First-principles data

DFT (r2SCAN) predicts that B6NbTi2 [No. 191] has a resistivity–mean free path product along the worst axis of 9.95 ×10⁻¹⁶ Ω m².
DFT (r2SCAN) gives Cd2InPd3 [No. 65] a resistivity–mean free path product along the worst axis of 10.2 ×10⁻¹⁶ Ω m².
DFT (r2SCAN) predicts that B2Ni6Zn [No. 71] has a resistivity–mean free path product along the worst axis of 19.7 ×10⁻¹⁶ Ω m².
DFT (r2SCAN) predicts that Ag6Mg5Sc [No. 71] has a resistivity–mean free path product along the worst axis of 16.0 ×10⁻¹⁶ Ω m².
DFT (r2SCAN) gives AlLa2Ni [No. 160] a resistivity–mean free path product along the worst axis of 15.8 ×10⁻¹⁶ Ω m².
DFT (r2SCAN) predicts that In2Pd3Y [No. 62] has a resistivity–mean free path product along the worst axis of 37.3 ×10⁻¹⁶ Ω m².
DFT (r2SCAN) predicts that Ag4GaMg3 [No. 166] has a resistivity–mean free path product along the worst axis of 13.1 ×10⁻¹⁶ Ω m².
DFT (r2SCAN) predicts that CoLa2NPt [No. 123] has a resistivity–mean free path product along the worst axis of 26.4 ×10⁻¹⁶ Ω m².
DFT (r2SCAN) gives CuGa4Pd [No. 140] a resistivity–mean free path product along the worst axis of 9.75 ×10⁻¹⁶ Ω m².
DFT (r2SCAN) predicts that ordered CaIn0.5Al0.5 [No. 38] has a resistivity–mean free path product along the worst axis of 49.4 ×10⁻¹⁶ Ω m².
DFT (r2SCAN) gives ordered La2NBr0.5Cl0.5 [No. 187] a resistivity–mean free path product along the worst axis of 273 ×10⁻¹⁶ Ω m².
DFT (r2SCAN) gives B4LaOs4 [No. 86] a resistivity–mean free path product along the worst axis of 23.9 ×10⁻¹⁶ Ω m².
DFT (r2SCAN) gives GaIr2Mg2 [No. 127] a resistivity–mean free path product along the worst axis of 53.3 ×10⁻¹⁶ Ω m².
DFT (r2SCAN) predicts that Hf4SnSiC2 [P-6m2] has a resistivity–mean free path product along the worst axis of 40.3 ×10⁻¹⁶ Ω m².
DFT (r2SCAN) predicts that Al2BaZn [No. 160] has a resistivity–mean free path product along the worst axis of 30.0 ×10⁻¹⁶ Ω m².
DFT (r2SCAN) gives Ti8MoSi2 [C2/m] a resistivity–mean free path product along the worst axis of 27.1 ×10⁻¹⁶ Ω m².
DFT (r2SCAN) predicts that CdF8LiZn2 [No. 12] has a resistivity–mean free path product along the worst axis of 204 ×10⁻¹⁶ Ω m² and a current spin polarization of -100 %.
r2SCAN+rVV10 gives PTe3Zr3 [No. 11] a resistivity–mean free path product along the worst axis of 104 ×10⁻¹⁶ Ω m².
DFT (r2SCAN) predicts that PdCu2Au [I4/mmm] has a resistivity–mean free path product along the worst axis of 11.5 ×10⁻¹⁶ Ω m².
DFT (r2SCAN) predicts that CaLaPt4Sn2 [No. 187] has a resistivity–mean free path product along the worst axis of 18.0 ×10⁻¹⁶ Ω m².
DFT (r2SCAN) gives ordered Mg1.5Cd1.5Rh [No. 189] a resistivity–mean free path product along the worst axis of 18.2 ×10⁻¹⁶ Ω m².
DFT (r2SCAN) predicts that Y2AgZn3Ga4 [P-4m2] has a resistivity–mean free path product along the worst axis of 18.2 ×10⁻¹⁶ Ω m².
DFT (r2SCAN) predicts that ordered LaPdSb0.5P0.5 [No. 187] has a resistivity–mean free path product along the worst axis of 375 ×10⁻¹⁶ Ω m².
r2SCAN+rVV10 predicts that GaSr3Zn [No. 63] has a resistivity–mean free path product along the worst axis of 34.9 ×10⁻¹⁶ Ω m².
DFT (r2SCAN) predicts that Mg3Au4Ge [R-3m] has a resistivity–mean free path product along the worst axis of 14.6 ×10⁻¹⁶ Ω m².
r2SCAN+rVV10 predicts that BiInSn2 [No. 59] has a resistivity–mean free path product along the worst axis of 12.9 ×10⁻¹⁶ Ω m².
DFT (r2SCAN) predicts that Co2Pt4Rh3 [No. 12] has a resistivity–mean free path product along the worst axis of 11.7 ×10⁻¹⁶ Ω m² and a current spin polarization of -6 %.
DFT (r2SCAN) predicts that Au2MnPd5 [No. 55] has a resistivity–mean free path product along the worst axis of 17.2 ×10⁻¹⁶ Ω m².
DFT (r2SCAN) predicts that Au5Sn [Cmmm] has a resistivity–mean free path product along the worst axis of 13.8 ×10⁻¹⁶ Ω m².
DFT (r2SCAN) gives Au3Si2Y [No. 12] a resistivity–mean free path product along the worst axis of 29.6 ×10⁻¹⁶ Ω m².
DFT (r2SCAN) gives Ag2La6Pd [No. 38] a resistivity–mean free path product along the worst axis of 40.1 ×10⁻¹⁶ Ω m² and a current spin polarization of 13 %.
DFT (r2SCAN) predicts that Ge2MgRh2Sr [No. 99] has a resistivity–mean free path product along the worst axis of 22.4 ×10⁻¹⁶ Ω m².